{"compound": "Cd3HgSSe2Te", "space_group": "Cm", "method": "GGA-PBEsol", "enthalpy of formation [eV per atom]": -0.44}
{"compound": "Y5GaS5", "space_group": "C2/m", "method": "r²SCAN", "enthalpy of formation [eV per atom]": -2.05}